Calculated properties

r²SCAN predicts that the (100) surface of NdIrIn2 (Cmcm) (ending in NdIrIn2 over NdIrIn2) has an electron work function of 3.92 eV.

SevenNet-0 (machine-learned potential) gives a Cd atom occupying a Pd lattice site (site 6 of 7) in Pd₁₃B₂ (#2) (1-in-26 replacement) a substitution energy of -0.39 eV.

r2SCAN+U+rVV10 predicts that Rb₂MnSnCl₆ (#225) has an electron density-of-states effective mass of 1.3 m₀, an effective density of states in the conduction band at 300 K of 3.7e+19 cm^-3, an energy separation to the next conduction band of the same spin of 0.36 eV, a m_h* of 1.1 m₀, a valence-band density-of-states effective mass of 2.1 m₀ and an effective DOS N_v (T = 300 K) of 7.9e+19 cm^-3.

r2SCAN with HSE06 band edges gives an Er₃Si₅ contact to Si (001), with C segregated at the interface (remark: this method failed its lab check; 4f levels left out) an n-type barrier height of 0.23 eV and a p-type barrier height of 0.89 eV.

r²SCAN predicts that a neutral Nd vacancy in Nd11Ir4In9 (Cmmm) (remark: 4f moments left out) has a change in net spin moment caused by a single vacancy of 0.00 μ_B.

vdW-DF2 predicts that trippkeite copper(II) metaarsenite has an orientation-averaged shear modulus G of 10.5 GPa, an isotropic Young's modulus of 27.6 GPa, an aggregate Poisson's ratio of 0.319, a C11 of 24.2 GPa, a C12 of 20.2 GPa and a C13 of 13.3 GPa.

r²SCAN gives amorphous Si₃₇.₃La₂.₈O₂₂.₂N₃₇.₇ (remark: a learned potential made the glass) an ε(0) of 8.387.

r2SCAN+rVV10 gives CuAu-ordered In₀.₅Ga₀.₅P (#115) a formation enthalpy of -0.41 eV atom⁻¹.

r²SCAN predicts that RbKRhF6 (P3m1) has a calculated energy gap of 0.46 eV.

a learned potential predicts that amorphous silicon-arsenic-selenium-sulfur (8 at.% Si, 43 at.% As, 26.9 at.% Se and 22.1 at.% S) has a density ρ of 3.542 g cm⁻³, a number density (ρ_N) of 33.955 atoms/nm³ and a mean coordination number of 2.598.

GGA-PBEsol gives KMg₂Cd₂Sb₃ (#166) a min. optical phonon freq. at Γ (imag. as negative) of 34.04 cm^-1.

HSE predicts that a N atom occupying an O lattice site in magnesium oxide (MgO) (remark: N_O(+4) may not be converged) has a total magnetization for charge state q = +4 of 1 μ_B.

r2SCAN+SOC predicts that RaBi₂F₁₂ (#1) has a valence-band spin splitting of 2 meV and an energy separation of the spin-split conduction bands of 0.00 meV.

GGA-PBEsol gives MnTiN (#123) a calculated energy gap of 0.00 eV.

r²SCAN predicts that ZrGaAl (#62) has a volume of 17.6 Å^3/atom.

r²SCAN gives LiErGe (P-62m) a 5d orbital population per Er atom (occupied states) of 2.0, a normalized first moment of the occupied Er 5d projected density of states about E_F of -2.19 eV, a 4s orbital population per Ge atom (occupied states) of 1.4, a normalized first moment of the occupied Ge 4s projected density of states about E_F of -8.16 eV, a 4p orbital population per Ge atom (occupied states) of 3.5 and a normalized first moment of the occupied Ge 4p projected density of states about E_F of -1.84 eV.

AMSET without the carriers' screening of phonons (r2SCAN's bands fitted to HSE06's, with spin-orbit coupling) gives Ba₄In₂Te₂Se₅ (#44) (temperature: 600, bands: hse06, carriers: electrons, doping: 19) a thermoelectric power from AMSET for 10¹⁹ electrons/cm³ at 600 K of -304 μV K⁻¹, an AMSET power factor at 600 K and optimal electron doping of 2.3 μW/(cm K²), a peak n-type thermoelectric power factor S²σ at 600 K along the most favorable axis, from AMSET of 6.5 μW/(cm K²), a ratio of the maximum n-type power factor along the best axis to the worst-axis power factor at the same carrier concentration (AMSET, 600 K) of 1000 and a maximum figure of merit zT under electron doping at 600 K using an assumed lattice thermal conductivity of 0.12.

r²SCAN predicts that NiAs-type cobalt(II) sulfide (#194) has a ħω_p (intraband, unscreened) of 2.68 eV, a first (lowest) plasmon energy of 22.75 eV, a total solar absorptance of an opaque surface of 47 %, a VLT (10 nm film) of 29 % and an average interband contribution to Im(ε) in the 800–2500 nm range of 35.

r2SCAN+rVV10 gives the VFeSb (110)/cubic ZrO₂ (110) interface an ideal work of separation (W_sep) of 1.75 J/m², a shortest interatomic distance across the interface of 1.86 Å and an interface dipole (ID) of 1.41 eV.

r2SCAN+rVV10 gives wurtzite magnesium selenide (#186) a V_zz(Mg) of 0.096 ×10²¹ V/m², a (V_xx − V_yy)/V_zz at the Mg site of 0.00, a magnitude of e²qQ/h at the Mg site of 0.461 MHz, a Mg NQR frequency ν_NQR (highest line) of 0.138 MHz, a V_zz(Se) of -0.146 ×10²¹ V/m² and a (V_xx − V_yy)/V_zz at the Se site of 0.00.

GGA-PBEsol gives the (101̄0) surface of CoAl₅ (#164) (9.7 Å thin film) a magnetization M of 0.06 Bohr magnetons per atom.

GGA-PBEsol predicts that NaCu₂PSeS₃ (#8) has a bulk modulus of 62 GPa.

optB86b-vdW predicts that CASN (CaAlSiN₃) (#9) has a volume of 11.8 Å^3/atom.

HSE gives a Se self-interstitial in ordered CdSe₀.₇₅S₀.₂₅ (#31) a (2+/+) defect level above the top of the valence band of 0.03 eV, a (2+/+) defect level below the bottom of the conduction band of 1.69 eV, a (+/0) defect level above the top of the valence band of 0.51 eV and a donor ionization energy (+/0) of 1.21 eV.

r²SCAN predicts that SrCaPd4 (F-43m) has a ħω_p of 3.16 eV, a Fermi velocity v_F (rms) of 4.11 ×10⁵ m/s and a ρ_0 × λ of 23.5 ×10⁻¹⁶ Ω m².

r2SCAN+rVV10 predicts that ordered AgIn₀.₅Al₀.₅Te₂ (#82) (300 K) has a κ_lat (a axis) of 1.5 W/(m K), a lattice thermal conductivity along the b axis of 1.5 W/(m K) and a phonon thermal conductivity parallel to c of 1.4 W/(m K).

HSE06+D3(BJ) gives a two-dimensional structure of Hf₃TaSe₈ (#10) (2 ML) an electron work function of 5.03 eV.

r2SCAN+rVV10 predicts that amorphous indium-germanium-selenium (20 at.% In, 37 at.% Ge and 43 at.% Se) (remark: a learned potential made the glass) has an electronic dielectric constant of 16.4 and a static permittivity ε_s of 29.7.

r²SCAN predicts that Mg₂TaO₄ (#1) has a magnetization M of 0.00 Bohr magnetons per atom.

rev-vdW-DF2 gives a Sn atom occupying a Ga lattice site in Sc₂Ni₄GaGe₃ (#115) (1-in-4 replacement) (remark: doubtful: it includes the strain energy of another functional's geometry) a substitution energy of 1.23 eV.

HSE12 predicts that Sr₂CuF₈ (#12) has a magnetization M of 0.09 Bohr magnetons per atom.

r2SCAN with HSE06 band edges predicts that a P atom occupying a Si lattice site in α-strontium metasilicate (lattice site 4e (0, 0.83, 0.25), growth environment where the defect forms most readily) has an E_form (E_F at midgap) of 0.17 eV.